Eu2AlH7 (C2/c, no. 15)
functional: DFT (r2SCAN)
density of states effective mass for electrons: 1.7 m₀
Nc at 300 K: 5.5e+19 per cm³
spacing of the two lowest conduction bands in the spin channel of the CBM: 0.18 eV
E_CBM(opposite spin) − E_CBM: 0.51 eV
mh: 15 m₀
density of states effective mass of holes: 9.8 m₀

Al7BN8 (Cm, no. 8), (010) surface plane, N-terminated, with Al4N2 beneath, from the bulk band edges
functional: DFT (r2SCAN)
VBM depth below vacuum: 5.64 eV

RbI2 (I4/mmm, no. 139)
functional: r2SCAN+rVV10 shifted to the HSE06 gap
n∞: 2.39
high-frequency relative permittivity: 5.71
Δn (long-wavelength limit): 1.578
lowest photon energy with direct absorption coefficient α_dir ≥ 1 μm⁻¹: 2.12 eV
calculated offset of the absorption onset above the band gap: 0.08 eV
lowest photon energy with direct absorption coefficient α_dir ≥ 10 μm⁻¹: 2.12 eV

BiScS3 (P21/m, no. 11)
functional: r2SCAN+SOC
remark: The undoped crystal's own electrons and holes change the coefficient by 10 μV/K or more up to 10¹⁸ per cm³ at 900 K, and the second set's often at heavier doping and lower temperature too. Those values hang on the gap, and on giving electrons and holes the same relaxation time. r2SCAN usually makes a gap too narrow. HSE06 gives these bands a gap of 1.39 eV
thermoelectric power of the undoped crystal at 600 K with density-of-states scattering: 147 uV/K
thermoelectric power of the undoped crystal at 900 K with density-of-states scattering: 37 uV/K

SrMn2P2 (I4/mmm, no. 139)
functional: r2SCAN+rVV10
enthalpy of formation: -1.00 eV atom⁻¹

LiGaC4N4 (P-43m, no. 215)
functional: SCAN+rVV10
mean atomic volume: 20.3 Å3/atom

ordered Cs0.75Rb0.25Au (Pmmm, no. 47)
functional: hybrid DFT (HSE06)
calculated VBM–CBM gap: 0.83 eV

Zr2VRh (P4/mmm, no. 123)
functional: DFT (r2SCAN)
lowest zone-center optical phonon frequency (negative if imaginary): 118.8 cm-1

low quartz (SiO2), Cu-S pair (Cu(i)–S(O))
functional: hybrid DFT (HSE06)
remark: the host may rearrange around S_O–Cu_i(-1)
metastable (0/-1) acceptor level above the valence band: 5.25 eV
metastable (0/-1) acceptor level below the conduction band: 2.54 eV

IrCu4Zn (Cmmm, no. 65)
functional: DFT (r2SCAN)
density of states at the Fermi energy: 0.37 per eV per atom

Ba2ZnWO6 (Fm-3m, no. 225)
functional: BLYP
enthalpy of formation: -2.54 eV atom⁻¹

SnNb2O6 (C2/c)
functional: r2SCAN+rVV10
magnetic moment per atom: 0.00 μ_B/atom